Q: What does r²SCAN+rVV10 give for I4/mcm Ta2Si(211) on F-43m AlSb(110) (remark: this method failed a lab check: work of separation)?
A: The work of separation W_sep is 2.07 J/m².

Q: What does r²SCAN+rVV10 give for an orthorhombic K2PtS2(011)/cubic InP(110) stack?
A: The work of separation W_sep is 0.34 J/m², the minimum distance across the interface d_min is 2.89 Å and the interfacial dipole shift is -1.34 eV.

Task: estimate the r²SCAN+rVV10 result for the wurtzite-type BeO(11−20)/TiN(001) interface (remark: this method failed a lab check: a work of adhesion's change between two substrates).
Answer: work of separation W_sep 0.47 J/m², adhesion work (no more than twice the surface energy of the metal) 0.47 J/m² and Young's contact angle 137 degrees

Q: What does r²SCAN+rVV10 give for Pna21 MgSiN2(010) on Fm-3m PbTe(100)?
A: The work of separation W_sep is 0.542 J/m², the minimum distance across the interface d_min is 2.45 Å and the interfacial dipole shift is -0.610 eV.

Q: What does r²SCAN+rVV10 give for Fm-3m MgO(100) on R-3m UO2F2(0001)?
A: The work of separation W_sep is 0.31 J/m², the minimum distance across the interface d_min is 2.20 Å and the interfacial dipole shift is -1.13 eV.

Q: What does r²SCAN+rVV10 give for a cubic La2Zr2O7(110)/cubic KMgF3(110) stack?
A: The work of separation W_sep is 0.720 J/m², the minimum distance across the interface d_min is 2.04 Å and the interfacial dipole shift is -0.609 eV.

Q: What does r²SCAN+rVV10 give for the scheelite-type BaWO4(001)/Tl(0001) interface (remark: this method failed a lab check: a work of adhesion's change between two substrates)?
A: The work of separation W_sep is 0.36 J/m², the adhesion work (no more than twice the surface energy of the metal) is 0.36 J/m² and the Young's contact angle is 104 degrees.

Q: What does r²SCAN+rVV10 give for a cubic ScAs(100)/hexagonal NbN(10-10) stack?
A: The work of separation W_sep is 1.02 J/m², the minimum distance across the interface d_min is 1.94 Å and the work function difference (ScAs minus NbN) is -1.27 eV.

Task: estimate the r²SCAN+rVV10 result for a cubic BaS(100)/rhombohedral NaRhO2(10-14) stack.
Answer: work of separation W_sep 0.766 J/m², minimum distance across the interface d_min 2.62 Å and interfacial dipole shift -0.827 eV

Q: What does r²SCAN+rVV10 give for a tetragonal MgSiAs2(101)/rhombohedral CuFeO2(01-12) stack?
A: The work of separation W_sep is 1.12 J/m², the minimum distance across the interface d_min is 1.94 Å and the interfacial dipole shift is -0.31 eV.

Q: What does r²SCAN+rVV10 give for a cubic ZnS(110)/tetragonal XeF2(110) stack?
A: The work of separation W_sep is 0.19 J/m², the minimum distance across the interface d_min is 2.19 Å and the interfacial dipole shift is 0.86 eV.

Task: estimate the r²SCAN+rVV10 result for P4/mmm CoPt(100) on Pnnm Zr2Se(100).
Answer: work of separation W_sep 3.60 J/m², minimum distance across the interface d_min 2.63 Å and work function difference (CoPt minus Zr2Se) 0.848 eV

Q: What does r²SCAN+rVV10 give for R-3m HgIn(01-12) on R-3m BaTiF6(01-12) (remark: this method failed a lab check: work of separation)?
A: The work of separation W_sep is 0.34 J/m².

Q: What does r²SCAN+rVV10 give for Pnma Ni2Si(100) on P21 HfZrO4(001) [ferroelectric hafnia (100)] (remark: this method failed a lab check: work of separation)?
A: The work of separation W_sep is 1.81 J/m².

Q: What does r²SCAN+rVV10 give for an orthorhombic NiGe(101)/orthorhombic Ba2ZnBi2(110) stack (remark: this method failed a lab check: work of separation)?
A: The work of separation W_sep is 1.29 J/m².

Task: estimate the r²SCAN+rVV10 result for 4H SiC(10-10) on Pna21 ZnSiN2(100), fit 2.
Answer: work of separation W_sep 2.94 J/m², minimum distance across the interface d_min 1.63 Å and interfacial dipole shift -0.590 eV